Computed values

r2SCAN meta-GGA predicts that orthorhombic AlNi2Y6 (Immm, No. 71) has a number of 4d electrons per yttrium atom in filled states of 2.1, a centroid of the occupied Y 4d PDOS (EF = 0) of -1.50 eV, a number of 3d electrons per nickel atom in filled states of 8.9, a centroid of the occupied Ni 3d PDOS (EF = 0) of -2.07 eV, a number of 3p electrons per aluminum atom in filled states of 2.5 and a centroid of the occupied Al 3p PDOS (EF = 0) of -1.68 eV. r2SCAN meta-GGA gives rhombohedral Ni6Co14Fe3B6 (R-3m, No. 166) a G of 106 GPa and a tensile modulus of 277 GPa. r2SCAN meta-GGA predicts that rhombohedral OsNa6O6 (R-3, No. 148) has a C15 of -5.8 GPa. r²SCAN+rVV10 gives trigonal Sn2Bi2Se5 (P-3m1, No. 164) an incompressibility of 39 GPa. r²SCAN + SOC predicts that trigonal Mg5SrSb4 (P-3m1, No. 164) (remark: The undoped crystal's own electrons and holes change the coefficient by 10 μV/K or more up to 10¹⁸ per cm³ at 600 K and up to 10¹⁹ at 900 K, and the second set's often at heavier doping and lower temperature too. Those values hang on the gap, and on giving electrons and holes the same relaxation time. r2SCAN usually makes a gap too narrow. HSE06 gives these bands a gap of 0.71 eV) has an intrinsic a-axis thermopower at 600 K of -448 μV K⁻¹, an intrinsic a-axis thermopower at 900 K of -332 μV K⁻¹, an undoped c-axis Seebeck coefficient at 600 K of 461 μV K⁻¹ and an undoped c-axis Seebeck coefficient at 900 K of 311 μV K⁻¹. r²SCAN+rVV10 shifted to the HSE06 gap gives Fr4USe4 (I-42m) a no(589 nm) of 1.97 and a refractive index for 589 nm light polarised parallel to the c-axis of 1.98. r²SCAN with HSE06 band edges gives F substituting for O in trigonal GaInAg2O4 (P-3m1, No. 164) (2d site (1/3, 2/3, 0.42), chemical potentials fixed by the decomposition products) an energy of formation for net charge +1 with the electron chemical potential at the VBM of -0.24 eV and an energy of formation for net charge 0 with the electron chemical potential at the VBM of 1.46 eV. HSE06+D3 gives orthorhombic ZnHgAsI (Pmma, No. 51) a net magnetic moment μ of 0.0 μB/atom.